First-principles data

| formula | symmetry | theory | remark | ΔH$_f$ [eV/atom] | measured |
|---|---|---|---|---|---|
| monoclinic Li2ZrO3 | C2/c | PBEsol | - | -2.8 | formation enthalpy = -3.0405 eV/atom (298.15 K) |
| ScAlWO$_6$ | P312 | LAK | doubtful: it includes the strain energy of another functional's geometry | -3.1 | - |
| Ba$_2$AuCuAs$_2$ | P$\bar{6}$m2 | PET-OMat-S (machine-learned potential) | - | -0.8 | - |
| HgNiO$_2$ | R$\bar{3}$m | r2SCAN+U | - | -0.8 | - |
| SrPb$_4$Se$_5$ | P4/mmm | r2SCAN+rVV10 | - | -1.0 | - |
| ScRuGe | Pnma | r²SCAN | - | -0.8 | - |
| Ag$_5$GaAl$_6$ | C2/m | r²SCAN | - | 0.0 | - |
| LaYMg$_4$ | F$\bar{4}$3m | r²SCAN | - | -0.1 | - |